Simulation summary

Be<sub>2</sub>SnSiSbAs<sub>3</sub> (No. 1) by PET-MAD-S 1.6 (machine-learned potential) → volume of the conventional unit cell (8 atoms) 175.2 Å³, volume per atom 21.89 Å³
C<sub>6</sub>H<sub>10</sub>Ba<sub>2</sub>O<sub>12</sub>S<sub>2</sub> (No. 11) by r2SCAN+rVV10 → volume of the conventional unit cell (64 atoms) 719.4 Å³, volume per atom 11.24 Å³
GdH<sub>3</sub> (No. 194) by OFR2 → volume of the conventional unit cell 77.88 Å³, number of formula units Z 2
MnFe<sub>2</sub> (No. 164) by MEAM (force field) → volume of the conventional unit cell 35.74 Å³, number of formula units Z 1, volume per atom 11.91 Å³
Lu5Ir2 (C2/c) by PET-MAD-S 1.6 (machine-learned potential) → volume of the conventional unit cell 670.7 Å³, number of atoms in the cell 28
AgHg<sub>3</sub>Cd<sub>8</sub>Se<sub>12</sub> (No. 1) by r2SCANh → volume of the conventional unit cell 685.9 Å³, number of formula units Z 1, volume per atom 28.58 Å³
YAs<sub>2</sub>O<sub>4</sub>Cl (No. 13) by r2SCAN+D4 → volume of the conventional unit cell 235.2 Å³, number of atoms in the cell 16
CoPd<sub>2</sub> (No. 71) by DFT (r2SCAN) → volume of the conventional unit cell 83.51 Å³, number of formula units Z 2
Lu2PtO2 (I4/mmm) by WC → volume of the conventional unit cell (10 atoms) 156.8 Å³
TlSc3O6 (Ia-3) by DFT (r2SCAN) → volume of the conventional unit cell (Z = 8) 1010 Å³, volume per atom 12.63 Å³
WC (No. 63) by DFT-PBEsol → volume of the conventional unit cell (8 atoms) 87.97 Å³
Sr<sub>2</sub>MnTiO<sub>5</sub> (No. 46) by r2SCAN+U → volume of the conventional unit cell (36 atoms) 493.9 Å³